First-principles data

Within DFT-HSE06, PbFeO(BO3) [Pnma, no. 62] is found to have an ε_inf of 4.45, a refractive index (RI) of 2.11, a birefringence of 0.188, a reflectance in the transparent region below the gap of 0.127 and an α_e of 11.3 Å³ per formula unit.
LiCrSi2O6 [C2/c] was studied in r2SCAN+U and HSE06, where its ε_inf equals 3.11, its ε_0 − ε_∞ equals 4.91, its refractive index (RI) equals 1.76, its birefringence equals 0.011, its reflectance in the transparent region below the gap equals 0.076 and its α_e equals 10.1 Å³ per formula unit.
Within r2SCAN and HSE06, Al3Sn(BO3)4 [R32] is found to have an ε_inf of 3.87, an ε_0 − ε_∞ of 10.8, a refractive index (RI) of 1.97, a birefringence of 0.099, a reflectance in the transparent region below the gap of 0.106 and an α_e of 20.9 Å³ per formula unit.
Within DFT-HSE06, TiSn9O20 [C2/m] is found to have an ε_inf of 4.09, a refractive index (RI) of 2.02, a birefringence of 0.117, a reflectance in the transparent region below the gap of 0.114 and an α_e of 43.3 Å³ per formula unit.
Within r2SCAN+rVV10 and HSE06, orthorhombic CuGeO3 [Pmma] is found to have an ε_inf of 3.49, an ε_0 − ε_∞ of 3.34, a refractive index (RI) of 1.87, a birefringence of 0.148, a reflectance in the transparent region below the gap of 0.092 and an α_e of 6.33 Å³ per formula unit. Experiment gives CuGeO3 (Pmma) an electronic permittivity of 3 (along y).
CoSF [P2/m, no. 10] was studied in r2SCAN and HSE06, where its ε_inf equals 5.64, its ε_0 − ε_∞ equals 2.19, its refractive index (RI) equals 2.37, its birefringence equals 0.567, its reflectance in the transparent region below the gap equals 0.166 and its α_e equals 5.84 Å³ per formula unit.
Within PBEsol+U, ZnVO3 [Cmcm] is found to have an ε_inf of 4.09, an ε_0 − ε_∞ of 4.34, a refractive index (RI) of 2.02, a birefringence of 0.097, a reflectance in the transparent region below the gap of 0.114 and an α_e of 8.41 Å³ per formula unit.
Within DFT-HSE06, Ca(H2PO2)2 [C2/c, no. 15] is found to have an ε_inf of 2.45, a refractive index (RI) of 1.57, a birefringence of 0.041, a reflectance in the transparent region below the gap of 0.049 and an α_e of 10.5 Å³ per formula unit.
Within r2SCAN and r2SCAN+rVV10, MgZnSe2 [Pmn21, no. 31] is found to have an ε_inf of 5.19, an ε_0 − ε_∞ of 2.72, a refractive index (RI) of 2.28, a birefringence of 0.043, a reflectance in the transparent region below the gap of 0.152 and an α_e of 13.5 Å³ per formula unit.
Ba5Sb4 [Cmce, no. 64] was studied in DFT-HSE06, where its ε_inf equals 9.09, its refractive index (RI) equals 3.02, its birefringence equals 0.012, its reflectance in the transparent region below the gap equals 0.252 and its α_e equals 63.8 Å³ per formula unit.
FeTa2S6 [Cm, no. 8] was studied in DFT-HSE06, where its ε_inf equals 11.0, its refractive index (RI) equals 3.32, its birefringence equals 1.336, its reflectance in the transparent region below the gap equals 0.288 and its α_e equals 30.4 Å³ per formula unit.
Within DFT-HSE06, Lu3Y13O24 [C2, no. 5] is found to have an ε_inf of 3.56, a refractive index (RI) of 1.89, a birefringence of 0.002, a reflectance in the transparent region below the gap of 0.094 and an α_e of 64.8 Å³ per formula unit.
Within DFT-r2SCAN, BaCa2(PO4)2 [R-3, no. 148] is found to have an ε_inf of 3.04, an ε_0 − ε_∞ of 9.56, a refractive index (RI) of 1.74, a birefringence of 0.013, a reflectance in the transparent region below the gap of 0.073 and an α_e of 15.8 Å³ per formula unit.
Within DFT-r2SCAN, NbO2 [P21/c, no. 14] is found to have an ε_inf of 10.7, an ε_0 − ε_∞ of 17.7, a refractive index (RI) of 3.27, a birefringence of 0.304, a reflectance in the transparent region below the gap of 0.282 and an α_e of 6.41 Å³ per formula unit. Experiment gives NbO2 (low-temperature tetragonal, I41/a) an electronic permittivity of 7.4 (along c, 298 K, IR reflectance oscillator fit).
Within r2SCAN and r2SCAN+rVV10, C2H2O4Pb [P212121] is found to have an ε_inf of 3.37, an ε_0 − ε_∞ of 11.5, a refractive index (RI) of 1.84, a birefringence of 0.064, a reflectance in the transparent region below the gap of 0.087 and an α_e of 10.8 Å³ per formula unit.
Within DFT-HSE06, BaCaSn2O6 [Pmn21, no. 31] is found to have an ε_inf of 3.97, a refractive index (RI) of 1.99, a birefringence of 0.007, a reflectance in the transparent region below the gap of 0.110 and an α_e of 15.9 Å³ per formula unit.